{"compound": "BaAg2SiTeSe3", "space_group": "Cm", "method": "r2SCAN+rVV10", "conduction-band effective mass [m_0]": 0.19}